Calculated properties

LaBiOS2 in P4/nmm, n-type carriers
functional: HSE06 + SOC
thermopower at 600 K for a doping level of 1e+18 cm⁻³: -524 uV/K
thermopower at 600 K for a doping level of 1e+19 cm⁻³: -341 uV/K
thermopower at 600 K for a doping level of 1e+20 cm⁻³: -146 uV/K
thermopower at 600 K for a doping level of 1e+21 cm⁻³: -33 uV/K

alpha-NaOH in Cmcm, holes
functional: HSE06 + SOC
thermopower at 600 K for a doping level of 1e+18 cm⁻³: 821 uV/K
thermopower at 600 K for a doping level of 1e+19 cm⁻³: 622 uV/K
thermopower at 600 K for a doping level of 1e+20 cm⁻³: 425 uV/K
thermopower at 600 K for a doping level of 1e+21 cm⁻³: 235 uV/K

Rb2Mg(H2P2O7)2·2H2O in P-1, holes
functional: r²SCAN + SOC
remark: The holes are so heavy that they may hop rather than move in bands, which the calculation assumes
thermopower at 600 K for a doping level of 1e+18 cm⁻³: 818 uV/K
thermopower at 600 K for a doping level of 1e+19 cm⁻³: 619 uV/K
thermopower at 600 K for a doping level of 1e+20 cm⁻³: 421 uV/K
thermopower at 600 K for a doping level of 1e+21 cm⁻³: 220 uV/K

Ba2TiSi2O8 in P4bm, electrons
functional: r²SCAN + SOC
thermopower at 600 K for a doping level of 1e+18 cm⁻³: -742 uV/K
thermopower at 600 K for a doping level of 1e+19 cm⁻³: -543 uV/K
thermopower at 600 K for a doping level of 1e+20 cm⁻³: -344 uV/K
thermopower at 600 K for a doping level of 1e+21 cm⁻³: -142 uV/K

strontium copper fluoride (SrCu2F8) in I422, p-type conduction
functional: r²SCAN + SOC
remark: The holes are so heavy that they may hop rather than move in bands, which the calculation assumes
thermopower at 600 K for a doping level of 1e+18 cm⁻³: 841 uV/K
thermopower at 600 K for a doping level of 1e+19 cm⁻³: 642 uV/K
thermopower at 600 K for a doping level of 1e+20 cm⁻³: 444 uV/K
thermopower at 600 K for a doping level of 1e+21 cm⁻³: 246 uV/K

AgSO3F (silver fluorosulfate) in P21, n-type carriers
functional: HSE06 + SOC
thermopower at 600 K for a doping level of 1e+18 cm⁻³: -503 uV/K
thermopower at 600 K for a doping level of 1e+19 cm⁻³: -307 uV/K
thermopower at 600 K for a doping level of 1e+20 cm⁻³: -130 uV/K

thallium erbium sulfide (TlErS2) in R-3m, n-type carriers
functional: r²SCAN + SOC
thermopower at 600 K for a doping level of 1e+18 cm⁻³: -684 uV/K
thermopower at 600 K for a doping level of 1e+19 cm⁻³: -486 uV/K
thermopower at 600 K for a doping level of 1e+20 cm⁻³: -290 uV/K
thermopower at 600 K for a doping level of 1e+21 cm⁻³: -113 uV/K

strontium aluminum silicide (Sr3Al2Si2) in Immm, n-type carriers
functional: r²SCAN + SOC
remark: The undoped crystal's own electrons and holes change the coefficient by 10 μV/K or more up to 10²¹ per cm³ at 300 K, up to 10²¹ at 600 K and up to 10²¹ at 900 K, and the second set's often at heavier doping and lower temperature too. Those values hang on the overlap, and on giving electrons and holes the same relaxation time. r2SCAN can close a real gap. HSE06 gives these bands no gap
thermopower at 600 K for a doping level of 1e+18 cm⁻³: -5 uV/K
thermopower at 600 K for a doping level of 1e+19 cm⁻³: -5 uV/K
thermopower at 600 K for a doping level of 1e+20 cm⁻³: -5 uV/K
thermopower at 600 K for a doping level of 1e+21 cm⁻³: -3 uV/K

PtGeSe3 in C2/m, holes
functional: r²SCAN + SOC
remark: The undoped crystal's own electrons and holes change the coefficient by 10 μV/K or more up to 10¹⁸ per cm³ at 900 K, and the second set's often at heavier doping and lower temperature too. Those values hang on the gap, and on giving electrons and holes the same relaxation time. r2SCAN usually makes a gap too narrow. HSE06 gives these bands a gap of 1.34 eV
thermopower at 600 K for a doping level of 1e+18 cm⁻³: 573 uV/K
thermopower at 600 K for a doping level of 1e+19 cm⁻³: 376 uV/K
thermopower at 600 K for a doping level of 1e+20 cm⁻³: 187 uV/K
thermopower at 600 K for a doping level of 1e+21 cm⁻³: 49 uV/K

yttrium tungsten oxide (Y6WO12) in R-3, n-type carriers
functional: r²SCAN + SOC
remark: The electrons are so heavy that they may hop rather than move in bands, which the calculation assumes
thermopower at 600 K for a doping level of 1e+18 cm⁻³: -773 uV/K
thermopower at 600 K for a doping level of 1e+19 cm⁻³: -575 uV/K
thermopower at 600 K for a doping level of 1e+20 cm⁻³: -376 uV/K
thermopower at 600 K for a doping level of 1e+21 cm⁻³: -171 uV/K

ordered ZnSe0.5S0.5 in P3m1, n-type carriers
functional: HSE06 + SOC
thermopower at 600 K for a doping level of 1e+18 cm⁻³: -364 uV/K
thermopower at 600 K for a doping level of 1e+19 cm⁻³: -178 uV/K
thermopower at 600 K for a doping level of 1e+20 cm⁻³: -55 uV/K

MgSb4Se7 in C2/m, n-type carriers
functional: r²SCAN + SOC
remark: The undoped crystal's own electrons and holes change the coefficient by 10 μV/K or more up to 10¹⁸ per cm³ at 600 K and up to 10¹⁹ at 900 K, and the second set's often at heavier doping and lower temperature too. Those values hang on the gap, and on giving electrons and holes the same relaxation time. r2SCAN usually makes a gap too narrow. HSE06 gives these bands a gap of 0.57 eV
thermopower at 600 K for a doping level of 1e+18 cm⁻³: -340 uV/K
thermopower at 600 K for a doping level of 1e+19 cm⁻³: -220 uV/K
thermopower at 600 K for a doping level of 1e+20 cm⁻³: -94 uV/K

Sn3SeS2 in P-3m1, p-type conduction
functional: r²SCAN + SOC
remark: The undoped crystal's own electrons and holes change the coefficient by 10 μV/K or more up to 10¹⁹ per cm³ at 300 K, up to 10²⁰ at 600 K and up to 10²⁰ at 900 K, and the second set's often at heavier doping and lower temperature too. Those values, of which some even have their sign reversed, hang on the gap, and on giving electrons and holes the same relaxation time. r2SCAN usually makes a gap too narrow. HSE06 gives these bands a gap of 0.16 eV
thermopower at 600 K for a doping level of 1e+18 cm⁻³: -26 uV/K
thermopower at 600 K for a doping level of 1e+19 cm⁻³: 45 uV/K
thermopower at 600 K for a doping level of 1e+20 cm⁻³: 148 uV/K
thermopower at 600 K for a doping level of 1e+21 cm⁻³: 73 uV/K

CaTiTeO6 in P312, n-type carriers
functional: r²SCAN + SOC
thermopower at 600 K for a doping level of 1e+18 cm⁻³: -603 uV/K
thermopower at 600 K for a doping level of 1e+19 cm⁻³: -406 uV/K
thermopower at 600 K for a doping level of 1e+20 cm⁻³: -217 uV/K
thermopower at 600 K for a doping level of 1e+21 cm⁻³: -72 uV/K

K3CaHP2O8 in C2/m, n-type carriers
functional: HSE06 + SOC
thermopower at 600 K for a doping level of 1e+18 cm⁻³: -497 uV/K
thermopower at 600 K for a doping level of 1e+19 cm⁻³: -301 uV/K
thermopower at 600 K for a doping level of 1e+20 cm⁻³: -126 uV/K

barium yttrium gold oxide (Ba2YAuO6) in Fm-3m, p-type conduction
functional: r²SCAN + SOC
thermopower at 600 K for a doping level of 1e+18 cm⁻³: 800 uV/K
thermopower at 600 K for a doping level of 1e+19 cm⁻³: 602 uV/K
thermopower at 600 K for a doping level of 1e+20 cm⁻³: 404 uV/K
thermopower at 600 K for a doping level of 1e+21 cm⁻³: 210 uV/K

FeAl3 (iron trialuminide) in P42/mnm, p-type conduction
functional: r²SCAN + SOC
remark: The undoped crystal's own electrons and holes change the coefficient by 10 μV/K or more up to 10¹⁸ per cm³ at 300 K, up to 10¹⁹ at 600 K and up to 10²⁰ at 900 K, and the second set's often at heavier doping and lower temperature too. Those values hang on the gap, and on giving electrons and holes the same relaxation time. HSE06 gives these bands a gap of 0.65 eV
thermopower at 600 K for a doping level of 1e+18 cm⁻³: 139 uV/K
thermopower at 600 K for a doping level of 1e+19 cm⁻³: 228 uV/K
thermopower at 600 K for a doping level of 1e+20 cm⁻³: 198 uV/K
thermopower at 600 K for a doping level of 1e+21 cm⁻³: 65 uV/K

GeSe in R-3m, electrons
functional: r²SCAN + SOC
remark: The undoped crystal's own electrons and holes change the coefficient by 10 μV/K or more up to 10¹⁹ per cm³ at 300 K, up to 10²⁰ at 600 K and up to 10²⁰ at 900 K, and the second set's often at heavier doping and lower temperature too. Those values hang on the gap, and on giving electrons and holes the same relaxation time. r2SCAN usually makes a gap too narrow. HSE06 gives these bands a gap of 0.23 eV
thermopower at 600 K for a doping level of 1e+18 cm⁻³: -98 uV/K
thermopower at 600 K for a doping level of 1e+19 cm⁻³: -141 uV/K
thermopower at 600 K for a doping level of 1e+20 cm⁻³: -187 uV/K
thermopower at 600 K for a doping level of 1e+21 cm⁻³: -74 uV/K

ZnSb2F12 (zinc hexafluoroantimonate) in P-1, n-type carriers
functional: r²SCAN + SOC
thermopower at 600 K for a doping level of 1e+18 cm⁻³: -534 uV/K
thermopower at 600 K for a doping level of 1e+19 cm⁻³: -337 uV/K
thermopower at 600 K for a doping level of 1e+20 cm⁻³: -155 uV/K
thermopower at 600 K for a doping level of 1e+21 cm⁻³: -39 uV/K

Ag3Sn2Si3P6 in I-43m, p-type conduction
functional: HSE06 + SOC
thermopower at 600 K for a doping level of 1e+18 cm⁻³: 78 uV/K
thermopower at 600 K for a doping level of 1e+19 cm⁻³: 433 uV/K
thermopower at 600 K for a doping level of 1e+20 cm⁻³: 284 uV/K
thermopower at 600 K for a doping level of 1e+21 cm⁻³: 71 uV/K

InMoO4F in C2/m, p-type conduction
functional: HSE06 + SOC
remark: The holes are so heavy that they may hop rather than move in bands, which the calculation assumes
thermopower at 600 K for a doping level of 1e+18 cm⁻³: 812 uV/K
thermopower at 600 K for a doping level of 1e+19 cm⁻³: 613 uV/K
thermopower at 600 K for a doping level of 1e+20 cm⁻³: 415 uV/K
thermopower at 600 K for a doping level of 1e+21 cm⁻³: 216 uV/K

NaBaSbS3 in P21/c, n-type carriers
functional: r²SCAN + SOC
thermopower at 600 K for a doping level of 1e+18 cm⁻³: -631 uV/K
thermopower at 600 K for a doping level of 1e+19 cm⁻³: -433 uV/K
thermopower at 600 K for a doping level of 1e+20 cm⁻³: -238 uV/K
thermopower at 600 K for a doping level of 1e+21 cm⁻³: -73 uV/K

SrCdBi2 intermetallic in I4/mmm, n-type carriers
functional: HSE06 + SOC
thermopower at 600 K for a doping level of 1e+18 cm⁻³: -91 uV/K
thermopower at 600 K for a doping level of 1e+19 cm⁻³: -92 uV/K
thermopower at 600 K for a doping level of 1e+20 cm⁻³: -97 uV/K
thermopower at 600 K for a doping level of 1e+21 cm⁻³: -41 uV/K

cesium sodium telluride (CsNaTe) in P4/nmm, n-type carriers
functional: r²SCAN + SOC
thermopower at 600 K for a doping level of 1e+18 cm⁻³: -428 uV/K
thermopower at 600 K for a doping level of 1e+19 cm⁻³: -241 uV/K
thermopower at 600 K for a doping level of 1e+20 cm⁻³: -120 uV/K